Calculated properties

| Formula | Space group | System | Theory | Remark | Result |
|---|---|---|---|---|---|
| CH7CuN9 | C2/c | - | DFT-HSE06 | - | largest magnitude of the magnetisation integrated over one Cu-centred atomic sphere 0.74 μB |
| Nb6NiGa2 | P-62m | - | DFT-r2SCAN | - | absolute value of eQV_zz/h at the gallium nucleus 23.6 MHz; position of the highest-frequency peak in the gallium NQR spectrum 11.8 MHz |
| Ba2MgS3 | Pnma | holes | HSE06 + SOC | - | highest power factor normalised by the relaxation time at 300 K 5.4 ×10¹⁰ W/(m K² s); highest power factor normalised by the relaxation time at 600 K 12 ×10¹⁰ W/(m K² s); highest power factor normalised by the relaxation time at 900 K 17 ×10¹⁰ W/(m K² s) |
| ordered AlP0.6As0.4 | Imm2 | - | DFT-r2SCAN | without LO-TO splitting | highest phonon wavenumber at q = 0 (without LO–TO splitting) 447 cm-1 |
| magnesium telluride (MgTe) | R3m | electron transport | HSE06 + SOC | - | peak τ-scaled power factor σS²/τ at 300 K under the constraint abs(S) ≥ 100 μV K⁻¹ 1.7 ×10¹⁰ W/(m K² s) |
| Hg5 Pb1 S4 Se2 | P3m1 | - | DFT-r2SCAN | - | ρ 7.226 g/cc; mean nearest-neighbor separation 2.617 angstrom; lattice constant a 4.261 angstrom; cell length c 21.86 angstrom; ⟨dNN⟩ (Hg site, 4-fold coordination) 2.602 angstrom |
| IrCuZnAl | I-4m2 | - | DFT-r2SCAN | - | formation enthalpy -0.4 eV per atom |
| MgCu2-type SrAl2 | Fd-3m | - | DFT-r2SCAN | - | elastic stiffness C11 105 GPa; elastic stiffness C12 25.0 GPa; elastic stiffness C44 40.7 GPa |
| S3 Sc4 | Cmmm | biaxially strained by -1.5% in the (001) plane | DFT-PBEsol | - | V/N 18 A^3/atom |
| Sc3MoN4 | P2/c | - | DFT-r2SCAN | - | ΔE_hull 0.0 meV atom⁻¹; cohesive energy (E_coh) 6.39 eV per atom; ρ 5.46 g/cc |
| Zr3AuO | Cmcm | - | DFT-r2SCAN | - | imaginary part of the dielectric constant due to interband transitions at 0.5 eV 44; imaginary part of the dielectric constant due to interband transitions at 0.75 eV 29; imaginary part of the dielectric constant due to interband transitions at 1 eV 25; imaginary part of the dielectric constant due to interband transitions at 1.25 eV 27; imaginary part of the dielectric constant due to interband transitions at 1.5 eV 29; imaginary part of the dielectric constant due to interband transitions at 2 eV 24 |
| Ni3Te | P63/mmc | - | r2SCAN+rVV10 | - | compression modulus 168 GPa |
| half-Heusler TaFeSb | F-43m | T = 300 K | DFT-r2SCAN | - | frequency below which phonons contribute 50% of κL in 100 nm grains 109 cm-1; frequency below which phonons contribute 90% of κL in 100 nm grains 182 cm-1 |
| Hg1 Mg5 S4 Se2 | P3m1 | biaxially strained by -3% in the (11-20) plane | LAK | - | orientationally averaged effective hole mass (harmonic average) 0.580 m_e; median ħω of optical transitions 7.227 eV |
| anhydrite-type sodium perchlorate(001) | - | - | DFT-r2SCAN | - | E_surf 0.1 J m-2 |
| Re(0001)/Ni2Si(101) | - | - | r2SCAN+rVV10 | - | ideal work of separation (W_sep) 4.57 J m-2; min(W_sep, 2γ_metal) 4.57 J m-2; angle of contact 65 deg; interface spacing 1.85 angstrom |
| Ir1 La2 Na1 O6 | P2_1/c | - | r2SCAN and HSE06 | - | band center of the strongest IR absorption 382 cm-1; intensity of the strongest IR band 1117 km/mol; ΣI_IR 8429 km/mol; max. polar LO freq. 693 cm-1 |
| tetragonal PbTiO3(100)/MgB4(100) interface | - | - | r2SCAN+rVV10 with HSE06 band edges | - | valence band offset ΔEv (positive if lower in MgB4) -3.20 eV; conduction band offset ΔEc (positive if lower in MgB4) -1.02 eV |
| UHBr6 | P-1 | - | r2SCAN+rVV10 shifted to the HSE06 gap | - | direct absorption edge (α = 1 μm⁻¹) 3.24 eV; calculated absorption onset energy minus bandgap 0.51 eV; direct absorption edge (α = 10 μm⁻¹) 3.57 eV; 589 nm absorption coefficient due to k-conserving transitions 0.00 per μm; ideal solar conversion efficiency of a 0.5 micron thick PV cell without phonon-assisted absorption 2.6 % |
| Au2 Na6 O1 | Fm-3m | - | DFT-r2SCAN | - | Au 5d PDOS at EF (states/eV/Au atom) 0.014; O 2p PDOS at EF (states/eV/O atom) 0.10 |
| C2 Cs1 O6 Y1 | C2/c | - | DFT-r2SCAN | - | occupation n_2p per O atom 4.8; band center ε_2p − E_VBM of occupied O states -3.01 eV |
| Ba2Au3ZnIn4 | P-4m2 | - | DFT-r2SCAN | - | intraband plasma frequency 4.59 eV; root-mean-square Fermi velocity 6.38 ×10⁵ m/s; interconnect figure of merit ρλ 15.9 ×10⁻¹⁶ Ω m²; minimum unscreened plasma frequency 3.73 eV; maximum plasma frequency 4.97 eV; electrical resistivity times electron mean free path (ρ·λ) for transport along the best axis 12.8 ×10⁻¹⁶ Ω m² |
| C3 Sc4 | I-43d | biaxially strained by +1% in the (001) plane | DFT-HSE06 | - | ρ 3.780 g/cc; mean nearest-neighbor separation 2.245 angstrom; minimum first-shell coordination distance d_min of Sc 2.244 angstrom; longest Sc bond length in the first coordination shell 2.259 angstrom; out-of-plane strain normal to (001) -0.595 % |
| ScRh6Ir | P4/mmm | - | DFT-r2SCAN | - | unscreened Drude plasma frequency ħω_p 5.46 eV; lowest-energy plasmon 9.50 eV; −Re(ε)/Im(ε) at a wavelength of 633 nm 0.71; αs (opaque sample) 24 %; T_lum (film thickness 10 nm) 12 %; hyperbolic spectral bandwidth Δ(ħω) 0.00 eV |
| Cu2 Ga2 Hf1 Ni2 Ti1 | P-4m2 | neutral Hf-on-Cu antisite (Hf_Cu), 32 atoms/cell | HISS | - | D(E) averaged from about 0.4 eV below to about 0.4 eV above EF 0.284 states/eV per atom |
| CdO | Pm-3m | - | DFT (LDA) | - | D(E) averaged from about 0.2 eV below to about 0.2 eV above EF 0.269 states/eV per atom; mean Fermi velocity ⟨vF⟩ 1.600 10⁵ m/s; ΔE relative to the B1 phase 375.1 meV atom⁻¹ |
| Co1 Cr1 V6 | Pm-3 | - | DFT-r2SCAN | - | logarithmic volume derivative of the magnetic moment 8.93; modulus of hydrostatic compression 197 GPa |
| ordered GeSe0.75S0.25 | Pmn2_1 | Se vacancy defect (Vac_Se), 4b site (0.25, 0.27, 0.95) | r2SCAN with HSE06 band edges | further charges may be stable; By its imaginary polar vibration the perfect crystal would distort at 0 K, and these numbers are for the undistorted form | zero-phonon line (ZPL) for electron capture at q = +2 0.81 eV; E_rel (e⁻ capture at q = +2) 0.40 eV; average phonon energy for electron capture in charge state +2 11 meV; Huang–Rhys factor (lower bound) for electron capture in the +2 charge state 38.1; configuration-coordinate crossing-point barrier for electron capture by the +2 charge state 0.10 eV; PL band maximum ħω_max for radiative capture of a CBM electron in charge state +2 0.41 eV |
| LaIrCuZn | R3m | - | DFT-HSE06 | - | calculated VBM–CBM gap 0.0 eV |
| Cu1 O1 Ti3 | Cmcm | - | DFT-r2SCAN | - | ωp (E ∥ a) 4.0 eV; plasma frequency along the b axis 1.8 eV; plasma energy along the c axis 2.2 eV |
| Ca6 Mn1 N5(10-11) | P6_3/mcm | outermost layer N, subsurface Ca and MnN, from the bulk band edges | DFT-r2SCAN | - | CBM depth below vacuum 1.4 eV |
| B8 Cr1 W1 | Pmn2_1 | at a pressure of 4 GPa | DFT-r2SCAN | - | longest B bond length in the first coordination shell 2.268 angstrom; (V − V0)/V0 -1.555 % |